First-principles data

Q: What does SG4 give for RbCaSbI6 (P312) (+0.75% biaxial strain in the (0001) plane) (remark: without LO-TO splitting)?
A: The highest zone-center phonon is 187 cm⁻¹.

Q: What does DFT-PBEsol give for CrWN (P4/nmm, No. 129) (remark: without LO-TO splitting)?
A: The highest zone-center phonon is 574 cm⁻¹.